r2SCAN run on ZnGaON in Pmc21 finished: magnetic moment per formula unit = 0.00 μB